Computed values

formula	symmetry	system	functional	remark	result
MgCdZnTe3	-	(010) film, about 9 Å thick (on the ordered crystal's own axes), with S for the outermost Te	r2SCAN meta-GGA	-	electron affinity 3.87 eV
InGe6Te8	R-3, No. 148	(0001) surface	r2SCAN+rVV10	-	surface energy 0.18 J/m²
Cd2UO5	C2/c, No. 15	(001) biaxial strain, ε = +2%	r2SCAN meta-GGA	-	lowest optical phonon at the zone centre (negative if imaginary) 45.35 cm⁻¹; mean electronic relative permittivity 4.544; long-wavelength refractive index (mean over directions) 2.132
SnCuPdSc	F-43m, No. 216	-	HSE06 hybrid DFT	-	lowest optical phonon at the zone centre (negative if imaginary) 100.5 cm⁻¹
zinc metasilicate (ZnSiO3)	Ibam, No. 72	-	r2SCAN meta-GGA	-	computed band gap 4.34 eV
BaSrS2O6	C2/c, No. 15	-	r2SCAN meta-GGA	-	field gradient Vzz (Ba) 7.84 ×10²¹ V/m²; field gradient's asymmetry (Ba) 0.81; quadrupole coupling size (Ba) 44.8 MHz; highest NQR line (Ba) 24.7 MHz; field gradient Vzz (Sr) 3.30 ×10²¹ V/m²; field gradient's asymmetry (Sr) 0.04
Ru2MgSc3	P4/mmm, No. 123	-	r2SCAN meta-GGA	-	rms displacement along one axis at 298 K (Sc) 0.082 Å; rms displacement along one axis at 298 K (Mg) 0.106 Å; rms displacement along one axis at 298 K (Ru) 0.075 Å
VTaAg6Se8	P-4m2, No. 115	-	r2SCAN+rVV10	without LO-TO splitting	top optical phonon 312 cm⁻¹
silver thiophosphate (Ag3PS4)	Pmn21, No. 31	Ag vacancy (V_Ag), 4b lattice site, (x, y, z) = (0.22, 0.3, 0.45), growth limit where this defect forms most easily	r2SCAN with HSE06 band edges	-	formation energy with Fermi level at valence band top (charge 0) 0.69 eV; formation energy with Fermi level at valence band top (charge -1) 0.82 eV
V4MgO8	Cm, No. 8	-	r2SCAN+U shifted to the HSE06 gap	-	refractive index at long wavelengths 2.50; electronic permittivity 6.26; refractive index at 589 nm 3.32; birefringence at long wavelengths 0.246; birefringence at 589 nm 0.943; onset of direct absorption at 1 per μm 1.68 eV
Cu2Ba	P6/mmm, No. 191	-	r2SCAN meta-GGA	-	bulk modulus 43 GPa
Ni2NpGe2	P4/mmm, No. 123	+1.5% strain along the [001] axis, no transverse cell relaxation	PBEsol+SOC	-	largest spin moment on one atom 3.198 μB; largest orbital moment on one atom, in size 3.241 μB